When SrMg4 (I4/m) is calculated with DFT-r2SCAN, the plasma frequency is 4.87 eV, the rms Fermi velocity is 7.78 ×10⁵ m/s, the resistivity times mean free path is 16.8 ×10⁻¹⁶ Ω m², the lowest plasma frequency is 4.61 eV, the highest plasma frequency is 5.00 eV and the resistivity times mean free path along best axis is 16.4 ×10⁻¹⁶ Ω m². We ran r2SCAN+rVV10 on non-crystalline Sb<sub>32</sub>Se<sub>13</sub>Te<sub>55</sub> (remark: a learned potential made the glass) and found that its density is 5.72 g/cm³. When SnGeSi4N8 (Pm) (+0.5% uniaxial strain along [100]) is calculated with DFT-PBEsol (remark: doubtful), the hole mass (harmonic mean over directions) is 1.426 m_e. When CoLa<sub>5</sub>Zn<sub>2</sub> (Pbam, no. 55) is calculated with DFT-r2SCAN, the states at the Fermi level is 1.07 per eV per atom. When Ag2ZnGeS2Se2 (Fmm2) is calculated with DFT (LDA), the volume is 22 Å³/atom. When Cl<sub>2</sub>F<sub>2</sub>Sn (I4<sub>1</sub>/a, no. 88) is calculated with DFT-r2SCAN (remark: with most of the surface rearranged), the mean surface energy of the equilibrium shape is 0.11 J/m², the flatness of the equilibrium shape is 1, the elongation of the equilibrium shape is 1.33 and the formation energy of a 5 nm particle is -1.873 eV per atom. We ran r2SCAN + spin-orbit coupling on holes in Sr4SnS5 (I4) and found that its Seebeck coefficient at 600 K (doping 1e+18 per cm³) is 675 μV/K, its Seebeck coefficient at 600 K (doping 1e+19 per cm³) is 476 μV/K, its Seebeck coefficient at 600 K (doping 1e+20 per cm³) is 276 μV/K and its Seebeck coefficient at 600 K (doping 1e+21 per cm³) is 63 μV/K. We ran r2SCAN+U on CaNa<sub>2</sub>O<sub>9</sub>P<sub>2</sub>V (Pnma, no. 62) and found that its mean on site force constant (Na) is 64 N/m, its mean on site force constant (Ca) is 116 N/m, its mean on site force constant (V) is 474 N/m, its mean on site force constant (P) is 1011 N/m and its mean on site force constant (O) is 331 N/m. When F<sub>2</sub>NiS<sub>6</sub> (C2/m, no. 12) is calculated with r2SCAN+rVV10 (remark: without LO-TO splitting), the highest zone-center phonon is 627 cm-1. When FeGe<sub>2</sub>Sc<sub>2</sub> (Pbam, no. 55) is calculated with DFT-r2SCAN, the magnetic moment is 0.0 μB/atom. We ran DFT-HSE06 on Ga<sub>2</sub>Ge<sub>4</sub>Ir<sub>4</sub>Sr (I-42m, no. 121) and found that its theoretical least direct gap is 0.74 eV, its theoretical band gap with spin-orbit coupling is 0.20 eV and its theoretical least direct gap with spin-orbit coupling is 0.51 eV. When Ag<sub>2</sub>MgSSe<sub>3</sub>Si (Cm, no. 8) is calculated with DFT-r2SCAN, the magnetic moment is 0.0 μB/atom.